First-principles data

ordered Zr$_{0.5}$Ti$_{0.5}$S$_2$ (Cmmm) was studied in MACE-MPA-0 (machine-learned potential), where its unit cell volume equals 256.5 Å³ and its number of atoms in the cell equals 12. ordered Si$_{0.5}$Ge$_{0.5}$ (Imm2) was studied in DFT (r2SCAN), where its unit cell volume (20 atoms) equals 427.4 Å³.